Task: estimate the DFT (r2SCAN) result for stannite-type InZn₂CuS₄.
Answer: highest linear electro-optical (Pockels) coefficient 1.80 pm/V, maximum n³r 30.6 pm/V and maximum n³r/ε with ε along the applied field 3.13 pm/V

Task: estimate the DFT (r2SCAN) result for Cu₂AgPS₄ [I4̄2m].
Answer: highest linear electro-optical (Pockels) coefficient 2.54 pm/V, maximum n³r 57.6 pm/V and maximum n³r/ε with ε along the applied field 5.77 pm/V

Q: What does DFT (r2SCAN) give for LiInRh4O8 [F-43m]?
A: The highest linear electro-optical (Pockels) coefficient is 1.69 pm/V, the maximum n³r is 33.1 pm/V, the maximum n³r/ε with ε along the applied field is 3.03 pm/V and the refraction index is 2.694.

Task: estimate the DFT (r2SCAN) result for potassium tetraperoxoniobate [I4̄2m].
Answer: highest linear electro-optical (Pockels) coefficient 3.13 pm/V, maximum n³r 13.6 pm/V and maximum n³r/ε with ε along the applied field 0.78 pm/V

Q: What does r2SCAN and r2SCAN+U give for K2NiF4-type CoLaSrO₄ [I4mm]?
A: The highest linear electro-optical (Pockels) coefficient is 7.10 pm/V, the maximum n³r is 111 pm/V and the maximum n³r/ε with ε along the applied field is 7.20 pm/V.

Task: estimate the DFT (r2SCAN) result for zinc oxide [F4̄3m].
Answer: highest linear electro-optical (Pockels) coefficient 4.29 pm/V, maximum n³r 41.0 pm/V, maximum n³r/ε with ε along the applied field 4.43 pm/V and refraction index 2.123
In experiments on ZnO (zincite, P63mc), the refractive index is 2.013 (at 589 nm).

Task: estimate the DFT (r2SCAN) result for TiMgSiO₅ [Cc].
Answer: highest linear electro-optical (Pockels) coefficient 111 pm/V, maximum n³r 995 pm/V and maximum n³r/ε with ε along the applied field 16.8 pm/V

Q: What does DFT (r2SCAN) give for YKSiS₄ [P2₁]?
A: The highest linear electro-optical (Pockels) coefficient is 2.34 pm/V, the maximum n³r is 21.9 pm/V and the maximum n³r/ε with ε along the applied field is 2.04 pm/V.